DFT results

[r2SCAN with HSE06 band edges] Co on ZnO(10-10) (remark: this method failed its lab check): electron barrier = 0.02 eV, hole barrier = 2.48 eV
[r2SCAN+rVV10 with HSE06 band edges] Ti (0001) contact to 1L α-In2Se3 (tetrahedral In down) (remark: the sheet didn't stay whole; this method failed a lab check: a barrier's change between two contacts, against spectra): electron barrier = 0.795 eV, hole barrier = 0.742 eV
[r2SCAN with HSE06 band edges] La in contact with AlAs (110) (remark: this method failed a lab check: a barrier's change between two contacts on one III–V crystal; this method failed a lab check: a barrier's change between two nitrides or other such compounds on Si or Ge): electron barrier = 0.62 eV, hole barrier = 1.37 eV
[r2SCAN with HSE06 band edges] ScIr in contact with Ge (001) (remark: this method failed its lab check): electron barrier = 0.25 eV, hole barrier = 0.40 eV
[r2SCAN+rVV10 with HSE06 band edges] CuZn (110)–AlF3 (11−20) (rhombohedral trifluoride structure) interface: electron barrier = 1.60 eV
[r2SCAN+rVV10 with HSE06 band edges] NbAs (001)/CaZn2As2 (0001) Schottky contact (remark: this method failed a lab check: a barrier's change between two metals on one substrate): electron barrier = 0.64 eV, hole barrier = 0.57 eV
[r2SCAN+rVV10 with HSE06 band edges] Pd (111)/SnSe (100) [Pnma] Schottky contact (remark: this method failed a lab check: a barrier's change between two metals on one substrate): electron barrier = 0.274 eV, hole barrier = 0.708 eV
[r2SCAN with hybrid band edges] amorphous AlGaO3 on monolayer WS2 (remark: a learned potential made the glass; this method failed its lab check): electron barrier = 0.627 eV, hole barrier = 3.11 eV
[r2SCAN with HSE06 band edges] Re in contact with ZnO (0001) (remark: this method failed its lab check): electron barrier = -1.08 eV, hole barrier = 3.58 eV
[r2SCAN with HSE06 band edges] MoN on AlN(0001) (remark: this method failed its lab check): electron barrier = 2.89 eV, hole barrier = 2.72 eV
[r2SCAN+rVV10 with HSE06 band edges] Ti (11-20) contact to 1L InSe (remark: the sheet didn't stay whole; this method failed a lab check: a barrier's change between two contacts, against spectra): electron barrier = 0.99 eV, hole barrier = 1.422 eV
[r2SCAN+rVV10 with HSE06 band edges] Pt (110)/La2Zr2O7 (110) Schottky contact (remark: this method failed a lab check: a barrier's change between two metals on one substrate): electron barrier = 2.43 eV, hole barrier = 3.12 eV
[r2SCAN+rVV10 with HSE06 band edges] YMg (111)/hexagonal MoTe2 (0001) Schottky contact (remark: this method failed a lab check: a barrier's change between two metals on one substrate): electron barrier = 0.34 eV, hole barrier = 0.86 eV
[r2SCAN+rVV10 with HSE06 band edges] Mo3Ga (110)/BAs (110) Schottky contact (remark: this method failed a lab check: a barrier's change between two metals on one substrate): electron barrier = 1.19 eV, hole barrier = 0.56 eV
[r2SCAN+rVV10 with HSE06 band edges] Bi(0001) on ZrSiO4(101) (zircon structure): electron barrier = 3.35 eV
[r2SCAN with HSE06 band edges] Sc5Pb3 in contact with Si (001) (remark: this method failed its lab check): electron barrier = 0.14 eV, hole barrier = 0.98 eV
[r2SCAN with HSE06 band edges] NbIr in contact with 3C-SiC (110) (remark: this method failed its lab check): electron barrier = 0.77 eV, hole barrier = 1.45 eV
[r2SCAN+rVV10 with HSE06 band edges] Au(111) on SrSnO3(001) (orthorhombic perovskite structure): electron barrier = 0.692 eV
[r2SCAN+rVV10 with HSE06 band edges] P63/mmc Sr(0001) on I4/mmm Ba4As2O(001) (remark: this method failed a lab check: a barrier's change between two metals on one substrate): electron barrier = -0.294 eV, hole barrier = 1.43 eV
[r2SCAN+rVV10 with HSE06 band edges] Au (100) contact to 1L α-In2Se3 (tetrahedral In down) (remark: this method failed a lab check: a barrier's change between two contacts, against spectra): electron barrier = 0.420 eV, hole barrier = 1.12 eV
[r2SCAN+rVV10 with HSE06 band edges] P4/nmm PaAs2(001) on F-43m GaP(100) (remark: this method failed a lab check: a barrier's change between two metals on one substrate): electron barrier = 1.69 eV, hole barrier = 0.519 eV
[r2SCAN+rVV10 with HSE06 band edges] Au (110)/YCuO2 (11-22) Schottky contact, fit 3 (remark: this method failed a lab check: a barrier's change between two metals on one substrate): electron barrier = 2.47 eV, hole barrier = 1.46 eV
[r2SCAN with HSE06 band edges] VP in contact with Ge (001) (remark: this method failed its lab check): electron barrier = 0.68 eV, hole barrier = -0.02 eV
[r2SCAN+rVV10 with HSE06 band edges] Ti (10-11) contact to 1L MoSSe (Se side down) (remark: the sheet didn't stay whole; this method failed a lab check: a barrier's change between two contacts, against spectra): electron barrier = 0.937 eV, hole barrier = 1.01 eV
[r2SCAN+rVV10 with HSE06 band edges] Ti2GaN (0001)/CuGaSe2 (110) Schottky contact (remark: this method failed a lab check: a barrier's change between two metals on one substrate): electron barrier = 0.00 eV, hole barrier = 1.36 eV
[r2SCAN+rVV10 with HSE06 band edges] Ru (0001)–SrMoO4 (112) (scheelite structure) interface: electron barrier = 1.00 eV
[r2SCAN with HSE06 band edges] NiSi2 in contact with GaP (001) (remark: this method failed a lab check: a barrier's change between two contacts on one III–V crystal; this method failed a lab check: a barrier's change between two nitrides or other such compounds on Si or Ge): electron barrier = 1.59 eV, hole barrier = 0.641 eV
[r2SCAN+rVV10 with HSE06 band edges] Mg (0001)–Sr-terminated SrHfO3 (101) (orthorhombic perovskite structure) interface: electron barrier = 1.69 eV
[r2SCAN+rVV10 with HSE06 band edges] hexagonal NbN (10-10)/Cu2HgSiTe4 (001) Schottky contact (remark: this method failed a lab check: a barrier's change between two metals on one substrate): electron barrier = 0.618 eV, hole barrier = 0.0752 eV
[r2SCAN with hybrid band edges] a-B0.9Al0.1O1.5/GaN (remark: a learned potential made the glass; this method failed a lab check: barrier for electrons): electron barrier = 4.586 eV
[r2SCAN with HSE06 band edges] Ti2AlC in contact with InP (110) (remark: this method failed a lab check: a barrier's change between two contacts on one III–V crystal; this method failed a lab check: a barrier's change between two nitrides or other such compounds on Si or Ge): electron barrier = 0.16 eV, hole barrier = 1.18 eV
[r2SCAN+rVV10 with HSE06 band edges] P42/mnm TaO2(100) on I4/mmm BaO2(001) (remark: this method failed a lab check: a barrier's change between two metals on one substrate): electron barrier = 2.85 eV, hole barrier = 1.00 eV